Calculated properties

With DFT (r2SCAN), we obtain for Mg2Pd3Sn2 (space group R3m) a unit cell volume (hexagonal axes, 21 atoms) of 386.5 Å³.

Calculations on SnO2 (space group No. 152) with DFT-PBE yield a conventional cell volume of 166.1 Å³, a number of formula units Z of 3 and a volume per atom of 18.46 Å³.

Calculations on InIO4 (space group No. 63) with r2SCAN+rVV10 yield a unit-cell volume (Z = 4) of 320.4 Å³.

With DFT-PBEsol, we obtain for Hf2SnNbO8 (space group Cmm2) a unit cell volume of 297.0 Å³ and a number of atoms in the cell of 24.

With r2SCAN+rVV10, we obtain for Tl5GaBr6 (space group No. 12) a unit cell volume of 836.6 Å³ and a number of atoms in the cell of 24.

With r2SCAN+D3(BJ)-ATM, we obtain for rhombohedral perovskite LaGaO3 a unit cell volume (hexagonal axes, 30 atoms) of 351.5 Å³.

Calculations on FeRu3Ga12 (space group Amm2) with r2SCAN+rVV10 yield a unit cell volume (Z = 2) of 540.1 Å³.

Calculations on AuIn4 (space group I41/a) with PET-OMat-S (machine-learned potential) yield a unit cell volume of 513.0 Å³ and a number of formula units Z of 4.

Calculations on WVC2 (space group No. 187) with DFT-PBE yield a volume of the conventional unit cell (4 atoms) of 39.95 Å³ and a volume per atom of 9.988 Å³.

Calculations on Na3Os5Pb2 (space group P-3m1) with DFT (r2SCAN) yield a unit cell volume of 228.5 Å³ and a number of formula units Z of 1.

Calculations on CrVO4 (space group No. 109) with r2SCAN+U+rVV10 yield a unit cell volume (24 atoms) of 233.0 Å³.

With r2SCAN-L, we obtain for Al2S3 (space group No. 109) a cell volume (20 atoms) of 471.7 Å³.

With DFT (r2SCAN), we obtain for CdCu7S5Se3 (space group P3m1) a unit cell volume (16 atoms) of 306.9 Å³ and a volume per atom of 19.18 Å³.

With r2SCAN+rVV10, we obtain for MoHg7P13 (space group No. 147) a unit cell volume of 935.3 Å³, a number of atoms in the cell of 42 and a volume per atom of 22.27 Å³.

Calculations on SrCuP (space group No. 194) with DFT (r2SCAN) yield a conventional cell volume of 124.1 Å³ and a number of atoms in the cell of 6.

Calculations on TlCuMnCl6 (space group C2) with r2SCAN+U+rVV10 yield a cell volume of 471.6 Å³ and a number of formula units Z of 2.

Calculations on Er3Ga2 (space group No. 140) with DFT (r2SCAN) yield a unit cell volume (80 atoms) of 1920 Å³.

With DFT (r2SCAN), we obtain for TaRu2Al (space group No. 123) a unit cell volume of 58.06 Å³, a number of formula units Z of 1 and a volume per atom of 14.51 Å³.

Calculations on Zr2Sn (space group No. 129) with DFT-PBE yield a unit cell volume of 138.7 Å³ and a number of atoms in the cell of 6.

Calculations on Zn2Ga4Al (space group No. 166) with DFT (r2SCAN) yield a volume of the conventional unit cell (hexagonal axes) of 356.2 Å³ and a number of atoms in the cell of 21.

With DFT (LDA), we obtain for Zn4SeTe3 (space group P4mm) a conventional cell volume (8 atoms) of 199.2 Å³.

With DFT (r2SCAN), we obtain for ordered W0.5Mo0.5Pt (space group No. 139) a volume of the unit cell of 121.7 Å³ and a number of atoms in the cell of 8.

Calculations on PtS (space group P42/mmc) with GFN1-xTB (tight binding) (remark: doubtful: it relaxed to a cell whose proportions differ from the given one's by over 8%) yield a volume of the unit cell of 74.54 Å³, a number of formula units Z of 2 and a volume per atom of 18.64 Å³.

Calculations on AgNbO(SeO3)2 (space group Cmcm) with r2SCAN+rVV10 yield a unit cell volume (Z = 4) of 603.7 Å³.